First-principles data

Nb$_6$GaSb [Pm-3] / r²SCAN / shear modulus: 60.8 GPa / Young's modulus: 163 GPa / Poisson ratio: 0.34 / density: 8.70 g/cm³ / hydrostatic bulk modulus: 175 GPa / universal anisotropy index: 0.68
CoNi14Rh [Amm2] / r²SCAN / states at the Fermi level per eV per atom of its element (Co 3d): 0.98 / states at the Fermi level per eV per atom of its element (Ni 3d): 1.06 / states at the Fermi level per eV per atom of its element (Rh 4d): 0.60
Cu$_2$HgSiSe$_2$S$_2$ [Fmm2], N$_{\mathrm{Se}}$ / HSE06 (remark: further charges may be stable) / transition level above valence band (0/-1): 0.46 eV / transition level below conduction band (0/-1): 0.85 eV
Na$_3$Li$_3$Cr$_2$F$_{12}$ [Ia-3d] / r2SCAN+U / distance to the next valence band of its spin: 0.00 eV / distance to the valence top of the other spin: 2.26 eV
ZnAl2Te3Se [P1] / r2SCAN+rVV10 / nearest neighbours (Al–Se): 2.42 Å / nearest neighbours (Zn–Se): 2.49 Å / nearest neighbours (Al–Te): 2.62 Å
C$_8$H$_{20}$Cu$_4$N$_2$O$_{18}$P$_4$ [P-1] / HSE06 / sizes of the largest moments within atomic spheres (Cu): 0.81 μB
Cs2NpSnTe4 [P2/m] / r2SCAN+rVV10 / distance to the next valence band of its spin: 0.20 eV
MgLaIrGe2 [I-4m2], +3.6% uniaxial strain along [001] / TPSS / density of states within about 0.2 eV of the Fermi level: 0.474 states/eV per atom / energy relative to the unstrained cell: 10.08 meV/atom / uniaxial stress, positive in tension: 4.516 GPa
Ca$_2$Ru$_2$BP$_2$ [C2/m] / r²SCAN / field gradient Vzz (Ca): 1.52 ×10²¹ V/m² / field gradient's asymmetry (Ca): 0.25 / quadrupole coupling size (Ca): 1.50 MHz / highest NQR line (Ca): 0.320 MHz / field gradient Vzz (Ru): 4.66 ×10²¹ V/m² / field gradient's asymmetry (Ru): 0.09
HgCdSe$_2$ [Pmn2$_1$], neutral V$_{\mathrm{Hg}}$, at the Hg-rich extreme / r2SCAN+rVV10 / formation energy: 1.99 eV
Sc$_2$Fe [I4/mmm] / r²SCAN / field gradient Vzz (Sc): 0.58 ×10²¹ V/m² / field gradient's asymmetry (Sc): 0.01 / quadrupole coupling size (Sc): 3.11 MHz / highest NQR line (Sc): 0.666 MHz / field gradient Vzz (Fe): 1.43 ×10²¹ V/m² / field gradient's asymmetry (Fe): 0.02
Mg$_4$ZnCdSe$_6$ [C2/m] / MACE-MPA-0 (machine-learned potential) / shear modulus (Hill average): 32.07 GPa / Young's modulus (Hill average): 82.14 GPa / Poisson's ratio (Hill average): 0.281 / longitudinal speed of sound in a polycrystal: 4.627 km/s / transverse speed of sound in a polycrystal: 2.555 km/s / elastic Debye temperature: 306.8 K
Ru4Pt3 [R-3m], (0001) surface / r²SCAN / work function: 5.43 eV
Ti$_5$In (10-10) [P-62m], thickness t = 13.1 Å / r2SCAN+SOC / density of states within about 0.2 eV of the Fermi level: 1.230 states/eV per atom
SmAu2In [Fm-3m] / r²SCAN / unscreened plasma energy of free electrons: 6.04 eV / lowest plasmon: 12.20 eV / plasmonic quality −ε1/ε2 at 633 nm: 1.5 / sunlight absorbed by an opaque piece: 30 % / daylight through a 10 nm film: 39 % / mean interband ε2 from 800 to 2500 nm: 44
K$_2$Cd$_3$SnAs$_4$ [Cm] / r2SCAN+rVV10 / shear modulus: 20.9 GPa / Young's modulus: 52 GPa
Li$_2$Ba$_2$Mn$_6$P$_4$OSe$_2$ [I4/mmm] / r²SCAN / formation energy: -1.18 eV per atom
Nd$_4$TeSe$_5$ [I-4] / r²SCAN / bulk modulus: 57 GPa
RbMg$_4$Tl$_5$ [P4/mmm] / r²SCAN / reflectance (450 nm): 59 % / reflectance (550 nm): 65 % / reflectance (633 nm): 88 % / reflectance (650 nm): 88 %
SrYScTe$_4$ [P2/m], +2.4% biaxial (001) strain at constant perpendicular cell length / PBEsol / lowest optical phonon at the zone centre (negative if imaginary): 45.85 cm⁻¹
Li$_2$HgSiSe$_2$Te$_2$ [Fmm2], [010], [100] shear strain component = +2.4% / r²SCAN / lowest optical phonon at the zone centre (negative if imaginary): 20.86 cm⁻¹
La$_2$Pd$_4$GeP$_3$ [P-4m2] / r²SCAN / elastic constant (C11): 179 GPa / elastic constant (C12): 91.9 GPa / elastic constant (C13): 107 GPa / elastic constant (C33): 179 GPa / elastic constant (C44): 51.7 GPa / elastic constant (C66): 40.8 GPa
RbNCO [R3m], on the lattice of KNCO / DD-RSH-CAM / calculated smallest direct gap: 9.151 eV
Hg$_2$SO$_4$ [P2/c] / r2SCAN+rVV10 / field gradient Vzz (S): -2.94 ×10²¹ V/m² / field gradient's asymmetry (S): 0.82 / quadrupole coupling size (S): 4.93 MHz / highest NQR line (S): 2.73 MHz